Computed values

Calculations on TlAg2RhF8 (space group P2/m) with r²SCAN yield a calculated least direct gap with spin-orbit coupling of 0.45 eV.
With r²SCAN, we obtain for cubic double perovskite barium magnesium tungstate a calculated least direct gap with spin-orbit coupling of 3.36 eV.
With r2SCAN+rVV10, we obtain for Sr7PoBr12 (space group R-3) a calculated least direct gap with spin-orbit coupling of 3.55 eV.
Calculations on Rb4InI5 (space group I4) with r2SCAN+rVV10 yield a calculated least direct gap with spin-orbit coupling of 3.01 eV.
With r2SCAN+rVV10, we obtain for Mg3BiSb (space group P3m1) a calculated least direct gap with spin-orbit coupling of 0.78 eV.
Calculations on RbTeS3 (space group P-1) with r2SCAN+rVV10 yield a calculated least direct gap with spin-orbit coupling of 1.59 eV.
With r²SCAN, we obtain for Tutton salt Tl2Mg(SeO4)2·6H2O a calculated least direct gap with spin-orbit coupling of 4.44 eV.
Calculations on CsAuSeS2 (space group C2/c) with r2SCAN+rVV10 yield a calculated least direct gap with spin-orbit coupling of 2.04 eV.
Calculations on NaYSn2Br8 (space group P2/m) with r2SCAN+rVV10 yield a calculated least direct gap with spin-orbit coupling of 2.80 eV.
Calculations on Tl4As2O7 (space group P-3m1) with r²SCAN yield a calculated least direct gap with spin-orbit coupling of 2.96 eV.
With r²SCAN, we obtain for TlBeB3O6 (space group Pna21) a calculated least direct gap with spin-orbit coupling of 4.61 eV.
Calculations on PbUV2O9 (space group P21/c) with r²SCAN yield a calculated least direct gap with spin-orbit coupling of 2.20 eV.
Calculations on K2PtTe2 (space group Immm) with r2SCAN+rVV10 yield a calculated least direct gap with spin-orbit coupling of 1.41 eV.